DFT results

vacancy-ordered double perovskite cesium hexachlorotechnetate(IV) (space group Fm$\bar{3}$m), 300 K by r2SCAN+rVV10 => median mean free path of heat carriers 15 nm, median group velocity of heat-carrying phonons 1.5 km s⁻¹, median relaxation time τ of the heat carriers 7.6 ps
tetragonal Ba$_{3}$GeS$_{5}$ (space group I4/mcm), 300 K by r2SCAN+rVV10 => median mean free path of heat carriers 9.3 nm, median group velocity of heat-carrying phonons 2.1 km s⁻¹, median relaxation time τ of the heat carriers 3.9 ps